{"formula": "V2AlC (0001) (P63/mmc)/Ge2Sb2Te5 (0001) (P-3m1)", "xc": "r2SCAN+rVV10", "remark": "this method failed a lab check: work of separation", "work of separation [J/m²]": 1.97}
{"formula": "BaMoO3 (100) (Pm-3m)/CaP (10-10) (P-62m)", "xc": "r2SCAN+rVV10", "remark": "this method failed a lab check: work of separation", "work of separation [J/m²]": 2.36}
{"formula": "R-3m RbNdSe2(0001) on P21/m PbTi3O7(001)", "xc": "r2SCAN+rVV10", "work of separation [J/m²]": 0.31, "shortest distance across [Å]": 2.97, "interface dipole [eV]": -2.34}
{"formula": "NaLuS2 (10-14) (R-3m)/SrTiO3 (110) (Pm-3m), fit 2", "xc": "r2SCAN+rVV10", "work of separation [J/m²]": 0.969, "shortest distance across [Å]": 2.15, "interface dipole [eV]": 0.584}
{"formula": "Nd2O2Se (0001) (P-3m1)/Ca3GeO (110) (Imma)", "xc": "r2SCAN+rVV10", "work of separation [J/m²]": 1.46, "shortest distance across [Å]": 2.20, "interface dipole [eV]": -0.95}
{"formula": "In(101) on NaF(001) (rock salt structure)", "xc": "r2SCAN+rVV10", "remark": "this method failed a lab check: a work of adhesion's change between two substrates", "work of separation [J/m²]": 0.28, "work of adhesion (at most twice the metal's surface energy) [J/m²]": 0.28, "contact angle [degrees]": 117}
{"formula": "CaIn2P2 (0001) (P63/mmc)/UO2F2 (0001) (R-3m)", "xc": "r2SCAN+rVV10", "work of separation [J/m²]": 0.956, "shortest distance across [Å]": 2.06, "interface dipole [eV]": -3.08}
{"formula": "Sr2ZnN2 (001) (I4/mmm)/InGaAs2 (001) (P-4m2) [zincblende (100)]", "xc": "r2SCAN+rVV10", "work of separation [J/m²]": 1.01, "shortest distance across [Å]": 1.84, "interface dipole [eV]": -2.15}
{"formula": "Pb3O4 (100) (Pbam)/CaZn2As2 (0001) (P-3m1)", "xc": "r2SCAN+rVV10", "work of separation [J/m²]": 0.621, "shortest distance across [Å]": 2.04, "interface dipole [eV]": 0.0387}
{"formula": "F-43m ZnTe(110) on R-3 MgTiO3(10-14)", "xc": "r2SCAN+rVV10", "work of separation [J/m²]": 0.43, "shortest distance across [Å]": 1.99, "interface dipole [eV]": 0.34}
{"formula": "Ag (111) deposited on Cu2O (111) (cuprite type)", "xc": "r2SCAN+rVV10", "remark": "this method failed a lab check: a work of adhesion's change between two substrates", "work of separation [J/m²]": 1.59, "work of adhesion (at most twice the metal's surface energy) [J/m²]": 1.59, "contact angle [degrees]": 73.4}
{"formula": "Ag (111) deposited on Al2O3 (11−20) (corundum structure)", "measured": "Ag on Al2O3 (α): work of adhesion 0.436 J/m² ((0001) face, liquid metal, in Ar + H2, sessile drop contact angle)", "xc": "r2SCAN+rVV10", "remark": "this method failed a lab check: a work of adhesion's change between two substrates", "work of separation [J/m²]": 0.74, "work of adhesion (at most twice the metal's surface energy) [J/m²]": 0.74, "contact angle [degrees]": 114}